Calculated properties

## Ga₂SbAs in P3m1, No. 156
GGA-PBE results
unit cell volume (4 atoms): 107.5 Å³
volume per atom: 26.87 Å³

## Al₂Pt₂La in P4/nmm, No. 129
r²SCAN results
unit cell volume: 195.0 Å³
number of atoms in the cell: 10

## AuBa₃ in P6₃/mcm, No. 193
r²SCAN results
unit cell volume: 436.6 Å³
number of atoms in the cell: 8

## In₂SrBaSe₅ in I4/mcm, No. 140
r²SCAN results
unit cell volume (Z = 4): 1124 Å³

## CdSr₄O₅ in I4/mmm, No. 139
r2SCAN+D4 results
unit cell volume (20 atoms): 324.8 Å³
volume per atom: 16.24 Å³

## AgZrRuRh in F-43m
DFT-LDA results
unit cell volume (16 atoms): 248.1 Å³
volume per atom: 15.51 Å³

## Zn₅Hg₂Se₅ in Pm, No. 6
r2SCAN+rVV10 results
unit cell volume: 853.2 Å³
number of atoms in the cell: 36

## Y2STeH2 in P-3m1
MS1 results
unit cell volume (6 atoms): 104.5 Å³
volume per atom: 17.41 Å³

## Al₂AuZr₂ in P4/mbm, No. 127
EAM (force field) results
unit cell volume: 202.9 Å³
number of atoms in the cell: 10

## Rh₅MoNb₄ in Pmmm, No. 47
r²SCAN results
unit cell volume: 154.0 Å³
number of atoms in the cell: 10

## TaGeSi in P4/mmm, No. 123
vdW-DF2 results
unit cell volume (Z = 2): 101.1 Å³

## Ga4Al4PNSb6 in I-42m
GGA-PBEsol results
unit cell volume: 799.1 Å³
number of formula units Z: 2
volume per atom: 24.97 Å³

## defect chalcopyrite zinc gallium selenide in I4̄, No. 82
DFT-LDA results
unit cell volume (Z = 2): 316.4 Å³
volume per atom: 22.60 Å³

## GdTaO₄ (gadolinium tantalate) in P2/c, No. 13
r²SCAN results
unit cell volume: 151.7 Å³
number of atoms in the cell: 12

## Ga₃Sc₂ in Cmcm, No. 63
r²SCAN results
unit cell volume: 365.8 Å³
number of formula units Z: 4

## AlInPAs in P3m1, No. 156
PET-OMAD-S (machine-learned potential) results
unit cell volume: 96.46 Å³
number of formula units Z: 1